DFT results

## orthorhombic CsCuNpSe3 in Cmcm
r2SCAN+rVV10 results
net moment: 0.00 μB per atom

## P63/mmc LiO(0001) on Pnma SrCaSn(100)
r2SCAN+rVV10 with HSE06 band edges results
valence offset (film less substrate): -2.52 eV
conduction offset (film less substrate): 1.22 eV

## AuCm3O6 in P-1
r²SCAN results
energy above hull: 0.0 meV/atom
cohesive energy: 5.93 eV/atom
density: 11.63 g/cm³
net moment: 0.00 μB per formula unit
formation energy with spin-orbit coupling: -2.738 eV/atom

## rhombohedral LaInS2 in R-3m, (0001)-plane biaxial strain: +1.5%
evGW0@r2SCAN results
calculated smallest direct gap: 2.857 eV

## tetragonal BaAgSF in P4/nmm, Ag vacancy (V_Ag), growth conditions most conducive to defect formation
r2SCAN with HSE06 band edges results
formation energy with Fermi level at valence band top (charge 0): 1.09 eV
formation energy with Fermi level at valence band top (charge -1): 1.16 eV

## MgSiO3 post-perovskite in Cmcm, +2.4% uniaxial strain along [100], other dimensions held
LDA results
calculated band gap: 4.63 eV
observed: unstrained MgSiO3 (enstatite, Pbca): band gap 8.8 eV (300 K, normal-incidence specular reflectance)

## orthorhombic antiperovskite Ca3SiO in Pnma, O antisite on the Si site (O_Si)
DD-RSH-CAM results
remark: further charges may be stable
transition level above valence band (+1/0): 0.28 eV
transition level below conduction band (+1/0): 0.25 eV

## ScIn2N3 in Cmc21
r²SCAN results
density: 5.78 g/cm³
energy above competing phases: 103 meV/atom
cohesive energy: 4.55 eV/atom

## tetragonal Rb2CuF6 in I4/mmm
r²SCAN results
electron mass (in the ab plane): 10 m_e
electron mass (along c): 5.9 m_e

## rhombohedral VHfTaS6 in R3, using the VHfTaSe6 cell parameters
PBEsol+DMFT results
largest lasting moment of a d shell in the paramagnet: 1.935 μB
largest instantaneous moment of a d shell: 2.337 μB

## NiPdUO6 in P42nm
r2SCAN+U shifted to the HSE06 gap results
refractive index at long wavelengths: 2.66
electronic permittivity: 7.09
refractive index at 589 nm: 2.97
birefringence at long wavelengths: 0.086
birefringence at 589 nm: 0.018
onset of direct absorption at 1 per μm: 2.46 eV

## ScAg2InO4 in P-3m1
GGA-PBEsol results
elastic constant C33: 338.0 GPa
elastic constant C44: 12.14 GPa
Poisson's ratio (Hill average): 0.375